DFT results

Crystal; Symmetry; Functional; Result
Ca8Ir2In; #5; r²SCAN; "E_above_hull 62 meV per atom; cohesive energy Ec 3.34 eV per atom; DOS(EF) 0.59 per eV per atom; unenhanced Sommerfeld coefficient γ 15.4 mJ/(mol K²); calculated density 3.93 g cm⁻³; DFT+SOC formation energy -0.290 eV per atom"
Zr2Ni9In; #123; r²SCAN; "E_above_hull 42 meV per atom; cohesive energy Ec 4.94 eV per atom; DOS(EF) 0.47 per eV per atom; unenhanced Sommerfeld coefficient γ 13.3 mJ/(mol K²); calculated density 8.97 g cm⁻³"